[r2SCAN meta-GGA] CoBiSb (Pmn21): ratio of absorption cross-section to particle volume for a small sphere suspended in water at wavelengths of 400 to 700 nm = 7.5 μm²/μm³, ratio of absorption cross-section to particle volume for a small sphere suspended in water at wavelengths of 700 to 1350 nm = 3.0 μm²/μm³